DFT results

Compound, Space group, Theory, Remark, Refractive index difference ne − no
Ca2ZnO3, "P-3m1, no. 164", r2SCAN meta-GGA, doubtful: two programs disagree under PBEsol, -0.041